Task: estimate the r2SCAN result for monoclinic La2In3Al2 (No. 12).
Answer: absorption of a small sphere in water (400 to 700 nm) 13 μm²/μm³ and absorption of a small sphere in water (700 to 1350 nm) 3.9 μm²/μm³

Task: estimate the r2SCAN result for hexagonal Nb4C2BiAs (No. 187).
Answer: absorption of a small sphere in water (400 to 700 nm) 14 μm²/μm³ and absorption of a small sphere in water (700 to 1350 nm) 4.2 μm²/μm³

Task: estimate the r2SCAN result for LaRu4P3 (P4/mmm).
Answer: absorption of a small sphere in water (400 to 700 nm) 15 μm²/μm³ and absorption of a small sphere in water (700 to 1350 nm) 7.2 μm²/μm³

Task: estimate the r2SCAN result for monoclinic Ag5SF5 (No. 12).
Answer: absorption of a small sphere in water (400 to 700 nm) 23 μm²/μm³ and absorption of a small sphere in water (700 to 1350 nm) 14 μm²/μm³

Task: estimate the r2SCAN result for trigonal La3YAl8 (No. 156).
Answer: absorption of a small sphere in water (400 to 700 nm) 12 μm²/μm³ and absorption of a small sphere in water (700 to 1350 nm) 4.2 μm²/μm³

Q: What does r2SCAN give for hexagonal Y3Rh9Sn3Ge2 (No. 189)?
A: The absorption of a small sphere in water (400 to 700 nm) is 16 μm²/μm³ and the absorption of a small sphere in water (700 to 1350 nm) is 4.5 μm²/μm³.

Q: What does r2SCAN give for LaMg5Sn2 (Immm)?
A: The absorption of a small sphere in water (400 to 700 nm) is 14 μm²/μm³ and the absorption of a small sphere in water (700 to 1350 nm) is 4.4 μm²/μm³.

Q: What does r²SCAN+rVV10 give for Th5PSe4 (I4/mmm)?
A: The absorption of a small sphere in water (400 to 700 nm) is 37 μm²/μm³ and the absorption of a small sphere in water (700 to 1350 nm) is 4.4 μm²/μm³.

Q: What does r2SCAN give for tetragonal BaCu2Sb2 (No. 129)?
A: The absorption of a small sphere in water (400 to 700 nm) is 13 μm²/μm³ and the absorption of a small sphere in water (700 to 1350 nm) is 11 μm²/μm³.

Q: What does r²SCAN+rVV10 give for monoclinic NiPd3Te8 (No. 12)?
A: The absorption of a small sphere in water (400 to 700 nm) is 16 μm²/μm³ and the absorption of a small sphere in water (700 to 1350 nm) is 3.1 μm²/μm³.

Task: estimate the r2SCAN result for monoclinic Sr2PdAu2 (No. 12).
Answer: absorption of a small sphere in water (400 to 700 nm) 25 μm²/μm³ and absorption of a small sphere in water (700 to 1350 nm) 10 μm²/μm³

Q: What does r2SCAN give for tetragonal Ba2Au5Si2 (No. 123)?
A: The absorption of a small sphere in water (400 to 700 nm) is 21 μm²/μm³ and the absorption of a small sphere in water (700 to 1350 nm) is 6.6 μm²/μm³.

Q: What does r2SCAN give for tetragonal LaNiRhGaSb (No. 129)?
A: The absorption of a small sphere in water (400 to 700 nm) is 20 μm²/μm³ and the absorption of a small sphere in water (700 to 1350 nm) is 6.6 μm²/μm³.

Task: estimate the r²SCAN+U result for tetragonal BaPuTi2O6 (No. 123).
Answer: absorption of a small sphere in water (400 to 700 nm) 2.8 μm²/μm³ and absorption of a small sphere in water (700 to 1350 nm) 14 μm²/μm³

Q: What does r2SCAN give for hexagonal Ti4C3Sb (No. 194)?
A: The absorption of a small sphere in water (400 to 700 nm) is 14 μm²/μm³ and the absorption of a small sphere in water (700 to 1350 nm) is 5.6 μm²/μm³.

Q: What does r2SCAN give for orthorhombic In3Ga (No. 59)?
A: The absorption of a small sphere in water (400 to 700 nm) is 4.8 μm²/μm³ and the absorption of a small sphere in water (700 to 1350 nm) is 1.4 μm²/μm³.

Task: estimate the r2SCAN result for monoclinic Pd3AuAl2 (No. 11).
Answer: absorption of a small sphere in water (400 to 700 nm) 23 μm²/μm³ and absorption of a small sphere in water (700 to 1350 nm) 3.9 μm²/μm³

Task: estimate the r2SCAN result for monoclinic LaMg3Ge2 (No. 12).
Answer: absorption of a small sphere in water (400 to 700 nm) 12 μm²/μm³ and absorption of a small sphere in water (700 to 1350 nm) 5.3 μm²/μm³

Q: What does r2SCAN give for Y3Rh2Sn (P4/mmm)?
A: The absorption of a small sphere in water (400 to 700 nm) is 17 μm²/μm³ and the absorption of a small sphere in water (700 to 1350 nm) is 6.3 μm²/μm³.

Q: What does r2SCAN give for tetragonal PdInGa4 (No. 140)?
A: The absorption of a small sphere in water (400 to 700 nm) is 8.2 μm²/μm³ and the absorption of a small sphere in water (700 to 1350 nm) is 2.3 μm²/μm³.

Q: What does r2SCAN give for tetragonal LaCo2P2 (No. 129)?
A: The absorption of a small sphere in water (400 to 700 nm) is 16 μm²/μm³ and the absorption of a small sphere in water (700 to 1350 nm) is 8.1 μm²/μm³.

Q: What does r2SCAN give for tetragonal Ca2IrAuN (No. 123)?
A: The absorption of a small sphere in water (400 to 700 nm) is 24 μm²/μm³ and the absorption of a small sphere in water (700 to 1350 nm) is 4.9 μm²/μm³.

Q: What does r2SCAN give for tetragonal ZrMnCoSi2 (No. 119)?
A: The absorption of a small sphere in water (400 to 700 nm) is 15 μm²/μm³ and the absorption of a small sphere in water (700 to 1350 nm) is 4.9 μm²/μm³.

Q: What does r2SCAN give for HfZr3P4 (Pm-3m)?
A: The absorption of a small sphere in water (400 to 700 nm) is 21 μm²/μm³ and the absorption of a small sphere in water (700 to 1350 nm) is 7.9 μm²/μm³.